1. LiTi3Cu2 in P4/nmm: r2SCAN+rVV10 unit cell volume (Z = 2) 181.8 Å³
2. NiSn4 in P4/mmm: DFT-r2SCAN unit cell volume 118.3 Å³, number of atoms in the cell 5
3. Co$_3$CuSb$_{12}$ in R$\bar{3}$, no. 148: DFT-r2SCAN unit cell volume (hexagonal axes, 48 atoms) 1148 Å³, volume per atom 23.92 Å³
4. NiIn$_2$ in P4/mmm, no. 123: r2SCAN+rVV10 unit cell volume (3 atoms) 57.65 Å³
5. CaYbSe$_2$ in R$\bar{3}$m, no. 166: DFT-HSE06 unit cell volume (hexagonal axes, 12 atoms) 316.3 Å³
6. Mn$_2$ZnCoGe$_2$ in P$\bar{6}$m2, no. 187: AM05 unit cell volume (Z = 1) 75.49 Å³
7. HfTiGe in Ima2, no. 46: r2SCAN+rVV10 unit cell volume (Z = 4) 211.1 Å³
8. CrNi$_6$Si in P4/mmm, no. 123: DFT-r2SCAN unit cell volume (Z = 1) 86.00 Å³